DFT results

* ordered Si0.5Sn0.5 (P63mc): r2SCAN elastic stiffness coefficient c33 140.7 GPa, elastic stiffness coefficient c44 35.75 GPa, isotropic Poisson ratio (VRH) 0.230, empirical Vickers hardness estimate 6.400 GPa, polycrystalline P-wave velocity 5.188 km/s, polycrystalline shear wave velocity 3.073 km/s
* Cd2Ta2O7 (Fd-3m): r2SCAN B/G 1.86, vl 6.02 km/s, shear wave velocity 3.37 km/s, Debye velocity 3.75 km/s, Debye temperature θD 478 K, lower limit of lattice thermal conductivity 1.3 W/(m·K)
* amorphous Zr90Al10 oxide: r2SCAN+rVV10 (remark: a learned potential made the glass) harmonic heat capacity at 500 K 0.564 J/(g K), harmonic heat capacity at 600 K 0.583 J/(g K)
* NaLiMoF6 (C2/c): r2SCAN+U m* of holes at 5° from the a-axis 13 m0